Simulation summary

| Crystal | Symmetry | Case | Method | Remark | Result |
|---|---|---|---|---|---|
| BaY6Si3B6O24F2 | P3m1, #156 | - | r2SCAN | - | clamped-ion dielectric permittivity ε(∞) 3.19; ε_ionic 7.12; optical refractive index 1.79; refractive index anisotropy (Δn) 0.036; reflectivity below the band gap 0.080; αel 46.3 Å³ per formula unit |
| Mg2YTaO6 | R3 | - | r2SCAN | - | ρ_calc 5.935 g/cm^3; average nearest-neighbor distance 2.011 Å; lattice parameter along the a axis 5.305 Å; unit-cell edge length c 14.28 Å; average Y-site bond length (6 nearest neighbors) 2.276 Å |
| YAgGa2 | Pnma, #62 | - | r2SCAN | - | average volume per atom 19.1 Å³/atom |
| stannite-type CZGS | - | hole-type charge carriers | PBEsol on HSE06 bands + SOC | - | high-energy cut-off of the phonon spectrum 48 meV |
| Ti2TaGeSi5 | C2, #5 | - | OFR2 | - | N(E) within ~0.2 eV of EF 0.295 states/eV per atom |
| Sc2RhPdAl4 | Amm2 | - | r2SCAN | - | electric field gradient Vzz at Rh -3.29 ×10²¹ V/m²; ηQ(Rh) 0.11; electric field gradient Vzz at Pd -3.90 ×10²¹ V/m²; ηQ(Pd) 0.83; size of the Pd NMR quadrupolar coupling CQ 62.2 MHz; Pd NQR frequency ν_NQR (highest line) 16.9 MHz |
| ordered Cd0.75Zn0.25Te | I-42m, #121 | - | an optimally tuned hybrid with spin-orbit coupling | - | calculated band gap 1.81 eV |
| AgHgInTe3 | P1 | Cm order with 71% unlike pairs | PET-OMat-S (machine-learned potential) | - | average volume per atom 35.8 Å³/atom |
| BaNbO(IO3)5 | Cc, #9 | - | r2SCAN | - | stiffness matrix element C46 0.0 GPa |
| NbRhCu4 | F-43m, #216 | under an applied pressure of 9 GPa | HSE06 | - | wavenumber of the lowest-lying optical phonon at the Brillouin zone centre (negative if imaginary) 94.48 cm-1 |
| NiAlGe | F-43m, #216 | under an applied pressure of 8 GPa | r2SCAN | - | N(E) within ~0.2 eV of EF 0.315 states/eV per atom; mean Fermi velocity ⟨vF⟩ 9.441 10⁵ m/s |
| Ti3Sn7O20 | Cmmm, #65 | chlorine substituting for oxygen, Wyckoff position 8o (0.2, 0, 0.3) | r2SCAN with HSE06 band edges | further charges may be stable | ZPL (h⁺ capture at q = 0) 3.16 eV; Franck–Condon shift for hole capture at charge 0 0.69 eV; mean phonon energy ħω for hole capture at q = 0 80 meV; lower bound on the Huang–Rhys factor S for hole capture in charge state 0 8.6; classical barrier height Eb for nonradiative h⁺ capture at q = 0 2.21 eV; emission maximum assuming radiative hole capture by a center of charge 0 2.47 eV |
| Cr2FeGaN | P4/mmm, #123 | - | r2SCAN | - | net magnetization 0.00 μ_B/atom |
| SrIr2B2 | Fddd, #70 | (001)-plane biaxial strain: +4.5%, cell clamped out of plane | LDA | - | N(E) within ~0.2 eV of EF 0.225 states/eV per atom |
| monolayer SnO stacked on monolayer PtTeS | - | - | r2SCAN+rVV10 with HSE06 band edges | - | Ec(SnO) - Ec(PtTeS) 2.55 eV |
| Pd8SnBi2 | Immm | - | r2SCAN | - | unscreened Drude plasma frequency ħω_p 4.89 eV; unscreened plasma energy (minimum over polarisation directions) 3.81 eV; quasi-static Q_LSPR (−ε1/ε2) at 633 nm 0.40; total solar absorptance of an opaque surface 36 %; luminous transmittance of a 10 nm thick film 27 %; hyperbolic bandwidth 0.00 eV |